| Formula | Symmetry | Case | Theory | Remark | Result |
|---|---|---|---|---|---|
| C4H13GaN2 | P-1 | - | r2SCAN+rVV10 | - | electron effective mass m* 0.71 m_0 |
| Sc6P3Se2S | C2/m | neutral P vacancy, site 2a at 0 0 0, P-rich | r2SCAN | - | formation enthalpy 4.0 eV |
| AlSnP14 | Pnma, orthorhombic | 119Sn Mössbauer parameters | r2SCAN | - | isomeric shift of Sn referred to CaSnO3 or SnO2 3.38 mm/s; QS(Sn) 1.46 mm/s; electric field gradient V_zz at Sn -17.4 ×10²¹ V/m²; electric field gradient asymmetry η at the tin nucleus 0.25 |
| CeY2Pb7 | Cmmm, orthorhombic | - | r2SCAN | - | (ρλ)_max (worst transport axis) 28.1 ×10⁻¹⁶ Ω m²; current spin polarisation P -8 % |
| V2Te9(010) surface | C2/c, monoclinic | 3 Te termination above 2 Te | r2SCAN+rVV10 | - | magnetic moment within the atomic spheres of the uppermost V atoms 1.51 Bohr magnetons |
| CaTiIrAl | P4/nmm | -1% biaxial strain in the (110) plane | PBEsol | - | energy relative to the unstrained structure 2.180 meV per atom; mean biaxial stress (tension positive) -1.941 GPa |
| C12H16N4O6S | P21 | - | r2SCAN+rVV10 | - | electron effective mass m* 4.00 m_0 |
| Rb2WF7 | C2/c, monoclinic | - | r2SCAN+U shifted to the HSE06 gap | - | calculated optical absorption onset relative to E_g 3.16 eV; direct-transition absorption onset at α = 10 × 10⁴ cm⁻¹ 6.34 eV; direct optical absorption coefficient α at λ = 589 nm 0.00 per μm; theoretical maximum power conversion efficiency of a 0.5 μm thick solar cell from direct absorption 0.9 % |
| a-ZrTiO (atomic ratio Zr:Ti:O = 16.7:16.7:66.7) | - | - | r2SCAN+rVV10 | a learned potential made the glass | harmonic vibrational heat capacity per unit mass at 500 K 0.652 kJ/(kg K); harmonic vibrational heat capacity per unit mass at 600 K 0.676 kJ/(kg K) |
| Na3Ag3CuF8 | C2/m | - | r2SCAN+U | - | electric field gradient V_zz at Cu -25.0 ×10²¹ V/m²; electric field gradient asymmetry η at the copper nucleus 0.01; magnitude of the Cu quadrupole coupling constant 133 MHz; Cu NQR frequency ν_NQR (highest line) 66.6 MHz |
| BaLaSb | I4/mmm, tetragonal | - | r2SCAN+rVV10 | - | C11 56.6 GPa; C12 19.9 GPa; C13 24.5 GPa; C33 59.5 GPa; C44 13.8 GPa; C66 26.4 GPa |
| MgZn2O3 | Imm2, orthorhombic | - | r2SCAN shifted to the HSE06 gap | - | direct-transition absorption onset at α = 1 × 10⁴ cm⁻¹ 3.26 eV; calculated optical absorption onset relative to E_g 0.05 eV; direct-transition absorption onset at α = 10 × 10⁴ cm⁻¹ 3.98 eV; direct optical absorption coefficient α at λ = 589 nm 0.00 per μm; theoretical maximum power conversion efficiency of a 0.5 μm thick solar cell from direct absorption 2.5 % |
| Sc2TcRu | Fm-3m | - | r2SCAN | - | shear modulus of elasticity 35 GPa; Young's modulus of elasticity 96 GPa |
| La4As3Te | Pmmm, orthorhombic | - | r2SCAN+rVV10 | - | CIE 1976 lightness 63; color coordinate a* 0.00; CIELAB yellow-blue coordinate b* -1; C* 1 |
| Y3Fe2Ga3O12 garnet | - | - | r2SCAN+U | - | formation energy -2.8 eV/atom |
| K4NiF6 | R-3c | - | r2SCAN+U shifted to the HSE06 gap | - | n_∞ 1.43; optical permittivity ε_opt 2.06; n at 589 nm 1.44; long-wavelength birefringence 0.006; Δn(589 nm) 0.006; ν_d 90 |